Computed values

## CdZnTe2 (I-42d)
G0W0@r²SCAN, with spin-orbit coupling where it matters, at 300 K results
density-of-states mass of the holes by G0W0: 0.66 mₑ